[HSE06 with spin-orbit coupling where it matters, over all directions] B20 RuGe in No. 198: electron effective mass m* = 2.13 m0
[r²SCAN] Pm6ReO12 in R-3: total mag. moment w/o 4f contribution = 1 μB per formula unit, μ₀M (excl. 4f moments) = 0.041 T
[r2SCAN+rVV10] GaAgTeS in No. 9: root mean square displacement (RMSD) of Te along the crystallographic a axis at 298 K = 0.114 Å, r.m.s. amplitude of vibration of tellurium parallel to the b axis at 298 K = 0.114 Å, rms displacement of Te along c at 298 K = 0.137 Å, root mean square displacement (RMSD) of S along the crystallographic a axis at 298 K = 0.116 Å, r.m.s. amplitude of vibration of sulfur parallel to the b axis at 298 K = 0.117 Å, rms displacement of S along c at 298 K = 0.109 Å
[r²SCAN] ZnCo₆P₄ in No. 187: E_f = -0.41 eV per atom
[r2SCAN+U] RuCu₂AgF₈ in No. 2: mean Bader effective charge QB of Ag = 0.83 e, mean Bader effective charge QB of Cu = 1.39 e, mean Bader effective charge QB of Ru = 1.89 e, mean Bader effective charge QB of F = -0.69 e
[r2SCAN+U] MoBeF₅ in No. 15: minimum Be–F interatomic distance = 1.54 Å, minimum Mo–F interatomic distance = 2.06 Å
[LDA] In₅Ag₈Ni in No. 38: density of states within about 0.4 eV of the Fermi energy = 0.345 states/eV per atom
[r2SCAN+U] trilithium hexafluorovanadate in No. 33: calculated Eg (direct) = 1.85 eV
[PBEsol] Al₂Ca₄N in No. 141 (remark: without LO-TO splitting): highest-frequency Γ mode without LO–TO splitting = 412 1/cm
[r²SCAN] GaIn₆Mg₅ in No. 71: color coordinate L* = 94, a* coordinate in CIELAB color space = 0.00, CIELAB b* = -1, C*ab = 1
[AM05] PdNi₂Pt₄Fe in No. 6: density of states within about 0.2 eV of the Fermi energy = 1.217 states/eV per atom, spin polarization P close to the Fermi level = -49.41 %, max. atomic spin moment ms = 3.033 Bohr magnetons
[r2SCAN+rVV10] Al₂SbP(001) slab in No. 122, a half-occupied layer of Al termination above SbP, from the bulk band edges: E_vac − E_VBM = 5.71 eV